DFT results

When Ba2CuSe3 in P4/nmm is calculated with r2SCAN, the unit-cell volume is 353.4 Å³ and the number of atoms in the cell is 12. When TlGaSeTe in P4mm is calculated with LDA, the unit-cell volume (Z = 1) is 100.8 Å³. When RhPd5 in P4/mmm is calculated with r2SCAN, the unit-cell volume (6 atoms) is 88.31 Å³. When Pd8Sn3 in C2/m is calculated with r2SCAN, the unit-cell volume (Z = 2) is 357.3 Å³. We ran CHGNet 0.3.0 (machine-learned potential) on α-NaFeO2-type SrHfN2 and found that its unit-cell volume (hexagonal axes) is 172.1 Å³ and its number of atoms in the cell is 12. We ran optB88-vdW on Zn2Si in R-3m and found that its unit-cell volume (hexagonal axes) is 299.0 Å³ and its number of formula units Z is 6. We ran PBE on zirconia in Pnma and found that its unit-cell volume is 257.9 Å³ and its number of formula units Z is 4. When Hf2MoCo in P4/mmm is calculated with r2SCAN, the unit-cell volume is 68.16 Å³ and the number of atoms in the cell is 4. We ran r2SCAN on Ag2SiSe3 in P2_1/c and found that its unit-cell volume is 585.1 Å³ and its number of formula units Z is 4. When LaY3Pt4Bi4 in Cm is calculated with PBEsol, the unit-cell volume (Z = 2) is 602.8 Å³ and the volume per atom is 25.11 Å³. When Nb2Pd in C2/m is calculated with PBEsol, the unit-cell volume is 98.32 Å³ and the number of formula units Z is 2. We ran r2SCAN on LaCr4Se8 in R-3m and found that its unit-cell volume (hexagonal axes, 39 atoms) is 956.7 Å³. We ran r2SCAN on Ni2Pt3 in P-3m1 and found that its unit-cell volume is 69.35 Å³ and its number of formula units Z is 1. We ran PBE on BaSrHfZrO6 in C2/c and found that its unit-cell volume (40 atoms) is 579.9 Å³. When BeIn15As15S in R3m is calculated with HSEsol, the unit-cell volume (hexagonal axes) is 2559 Å³ and the number of formula units Z is 3. We ran PET-OMat-S (machine-learned potential) on Ti5Rh4Al in P4/mmm and found that its unit-cell volume is 152.6 Å³ and its number of formula units Z is 1. When MoCrIr6 in P4/mmm is calculated with r2SCAN, the unit-cell volume is 113.8 Å³ and the number of atoms in the cell is 8. We ran r2SCAN on FeO(OH) in Imm2 and found that its unit-cell volume (Z = 2) is 90.48 Å³. When AlPt3 in Pm-3m is calculated with HSE06, the unit-cell volume is 58.38 Å³ and the number of atoms in the cell is 4. When TaTiC in P3m1 is calculated with RPBE, the unit-cell volume (Z = 1) is 41.32 Å³. When ScAlO3 in Pna21 is calculated with r2SCAN, the unit-cell volume (40 atoms) is 428.0 Å³. When LiSr4B3N6 in Im-3m is calculated with HSE06, the unit-cell volume is 412.2 Å³, the number of formula units Z is 2 and the volume per atom is 14.72 Å³. We ran PBE on Ge2Si5C in Pm and found that its unit-cell volume is 147.3 Å³ and its number of formula units Z is 1. When Na2CdBrCl3 in Amm2 is calculated with r2SCAN, the unit-cell volume is 359.1 Å³ and the number of atoms in the cell is 14.